First-principles data

monoclinic ordered Ba₀.₅Sr₀.₅O₂ (C2/m, monoclinic) / r²SCAN / shear modulus 25.7 GPa / E-modulus 66.9 GPa / Poisson's coefficient ν 0.30 / calculated density 5.13 g/cm^3 / hydrostatic bulk modulus 41.6 GPa / elastic anisotropy index Aᵁ 4.8
HfCrSi (Pnma) / r²SCAN / shear modulus 97.1 GPa / E-modulus 235 GPa / Poisson's coefficient ν 0.21 / calculated density 9.04 g/cm^3 / hydrostatic bulk modulus 133 GPa / elastic anisotropy index Aᵁ 0.75
Fe2Pd3Cu3 (Immm) / r²SCAN / shear modulus 51.1 GPa / E-modulus 139 GPa / Poisson's coefficient ν 0.36 / calculated density 9.90 g/cm^3 / hydrostatic bulk modulus 170 GPa / elastic anisotropy index Aᵁ 3.1
Sr3Zn2As4 (C2/m) / r2SCAN+rVV10 / shear modulus 34.0 GPa / E-modulus 84.1 GPa / Poisson's coefficient ν 0.24 / calculated density 5.21 g/cm^3 / hydrostatic bulk modulus 53.3 GPa / elastic anisotropy index Aᵁ 0.26